| Compound | Space group | Theory | Result |
|---|---|---|---|
| CaAgGe2 | Pnma | r²SCAN | unscreened Drude plasma energy 3.33 eV; smallest principal value of unscreened ħω_p 2.15 eV; lowest volume plasmon energy E$_{p}$ 13.92 eV; absorptance averaged over the solar spectrum in the opaque limit 52 %; visible light transmittance of a 10 nm film 29 %; hyperbolic bandwidth 0.00 eV |
| tetragonal Rh$_{2}$CuSb | I4/mmm | r²SCAN | unscreened Drude plasma energy 5.98 eV; smallest principal value of unscreened ħω_p 5.17 eV; lowest volume plasmon energy E$_{p}$ 18.24 eV; negative of the ratio of the real to the imaginary part of the permittivity at 633 nm 0.09; absorptance averaged over the solar spectrum in the opaque limit 42 %; visible light transmittance of a 10 nm film 28 % |
| SnNbS2 | P63/mmc | r²SCAN | unscreened Drude plasma energy 4.31 eV; smallest principal value of unscreened ħω_p 2.15 eV; lowest volume plasmon energy E$_{p}$ 3.98 eV; above-plasmon transparency window width 0.00 eV; absorptance averaged over the solar spectrum in the opaque limit 50 %; visible light transmittance of a 10 nm film 44 % |
| MoNiPdPt | P4mm | r²SCAN | unscreened Drude plasma energy 6.21 eV; smallest principal value of unscreened ħω_p 4.73 eV; lowest volume plasmon energy E$_{p}$ 20.89 eV; negative of the ratio of the real to the imaginary part of the permittivity at 633 nm 0.31; absorptance averaged over the solar spectrum in the opaque limit 29 %; visible light transmittance of a 10 nm film 13 % |
| tetragonal Ti$_{8}$MnCu$_{3}$ | P4/mmm | r²SCAN | unscreened Drude plasma energy 3.04 eV; smallest principal value of unscreened ħω_p 2.09 eV; lowest volume plasmon energy E$_{p}$ 15.59 eV; negative of the ratio of the real to the imaginary part of the permittivity at 633 nm 0.08; absorptance averaged over the solar spectrum in the opaque limit 40 %; visible light transmittance of a 10 nm film 19 % |
| orthorhombic IrAlSi | Pmn2$_{1}$ | r²SCAN | unscreened Drude plasma energy 4.03 eV; smallest principal value of unscreened ħω_p 3.25 eV; lowest volume plasmon energy E$_{p}$ 20.96 eV; absorptance averaged over the solar spectrum in the opaque limit 55 %; visible light transmittance of a 10 nm film 33 %; hyperbolic bandwidth 0.00 eV |
| tetragonal CaY$_{2}$Au$_{3}$ | P4/mmm | r²SCAN | unscreened Drude plasma energy 5.31 eV; smallest principal value of unscreened ħω_p 4.72 eV; lowest volume plasmon energy E$_{p}$ 11.05 eV; negative of the ratio of the real to the imaginary part of the permittivity at 633 nm 1.1; absorptance averaged over the solar spectrum in the opaque limit 35 %; visible light transmittance of a 10 nm film 59 % |
| hexagonal Pt$_{2}$BiTe | P$\bar{6}$m2 | r²SCAN | unscreened Drude plasma energy 5.35 eV; smallest principal value of unscreened ħω_p 5.27 eV; negative of the ratio of the real to the imaginary part of the permittivity at 633 nm 0.62; absorptance averaged over the solar spectrum in the opaque limit 30 %; visible light transmittance of a 10 nm film 25 % |
| orthorhombic Y$_{2}$Ag$_{2}$Ga$_{3}$ | Cmcm | r²SCAN | unscreened Drude plasma energy 3.43 eV; smallest principal value of unscreened ħω_p 2.82 eV; lowest volume plasmon energy E$_{p}$ 13.12 eV; absorptance averaged over the solar spectrum in the opaque limit 45 %; visible light transmittance of a 10 nm film 29 %; hyperbolic bandwidth 0.00 eV |
| Co7Ni | Fm-3m | r²SCAN | unscreened Drude plasma energy 7.05 eV; lowest volume plasmon energy E$_{p}$ 12.18 eV; negative of the ratio of the real to the imaginary part of the permittivity at 633 nm 0.47; absorptance averaged over the solar spectrum in the opaque limit 28 %; visible light transmittance of a 10 nm film 23 %; mean imaginary part of the interband dielectric function from 800 to 2500 nm 36 |
| tetragonal Ca$_{4}$Ga$_{2}$N | I4$_{1}$/amd | r²SCAN | unscreened Drude plasma energy 2.48 eV; smallest principal value of unscreened ħω_p 1.60 eV; lowest volume plasmon energy E$_{p}$ 11.05 eV; absorptance averaged over the solar spectrum in the opaque limit 54 %; visible light transmittance of a 10 nm film 30 %; hyperbolic bandwidth 0.10 eV |
| tetragonal Pd$_{7}$ZnAs$_{2}$ | I4/mmm | r²SCAN | unscreened Drude plasma energy 4.67 eV; smallest principal value of unscreened ħω_p 4.30 eV; negative of the ratio of the real to the imaginary part of the permittivity at 633 nm 0.39; absorptance averaged over the solar spectrum in the opaque limit 38 %; visible light transmittance of a 10 nm film 28 %; hyperbolic bandwidth 0.00 eV |
| tetragonal ScPtCu$_{2}$ | I4/mmm | r²SCAN | unscreened Drude plasma energy 5.25 eV; smallest principal value of unscreened ħω_p 4.76 eV; lowest volume plasmon energy E$_{p}$ 13.62 eV; absorptance averaged over the solar spectrum in the opaque limit 49 %; visible light transmittance of a 10 nm film 23 %; hyperbolic bandwidth 0.00 eV |
| tetragonal Ti$_{2}$Ni$_{2}$Pt | P4/mbm | r²SCAN | unscreened Drude plasma energy 3.32 eV; smallest principal value of unscreened ħω_p 2.31 eV; lowest volume plasmon energy E$_{p}$ 11.54 eV; absorptance averaged over the solar spectrum in the opaque limit 42 %; visible light transmittance of a 10 nm film 19 %; hyperbolic bandwidth 0.00 eV |
| tetragonal MgAg$_{2}$Ge | P4/mmm | r²SCAN | unscreened Drude plasma energy 7.80 eV; smallest principal value of unscreened ħω_p 7.60 eV; lowest volume plasmon energy E$_{p}$ 12.24 eV; negative of the ratio of the real to the imaginary part of the permittivity at 633 nm 0.41; absorptance averaged over the solar spectrum in the opaque limit 27 %; visible light transmittance of a 10 nm film 21 % |
| tetragonal Y$_{2}$Pt$_{3}$AuSn$_{4}$ | P$\bar{4}$m2 | r²SCAN | unscreened Drude plasma energy 5.20 eV; smallest principal value of unscreened ħω_p 5.14 eV; lowest volume plasmon energy E$_{p}$ 13.41 eV; absorptance averaged over the solar spectrum in the opaque limit 43 %; visible light transmittance of a 10 nm film 30 %; hyperbolic bandwidth 0.00 eV |